r2SCAN gives Ta₂MoRh in Fm3̄m, cubic an average Bader volume of Ta of 14.3 Å^3, an average Bader volume of Mo of 17.6 Å^3 and an average Bader volume of Rh of 18.6 Å^3.